{"compound": "Cs2Hg2I5Br", "space_group": "P1", "method": "r2SCAN", "volume of the unit cell [Å³]": 500.4, "number of formula units Z": 1}
{"compound": "Ag2Al2S2TeSe", "space_group": "P1", "method": "PET-OMat-S (machine-learned potential)", "cell volume [Å³]": 197.8, "number of formula units Z": 1, "volume per atom [Å³]": 24.72}
{"compound": "B2 ZrIr", "method": "PBEsol", "volume of the conventional unit cell (Z = 1) [Å³]": 34.85}
{"compound": "LaY5As6", "space_group": "C2/m", "method": "PET-OMAD-S (machine-learned potential)", "volume of the unit cell [Å³]": 590.2, "number of formula units Z": 2, "volume per atom [Å³]": 24.59}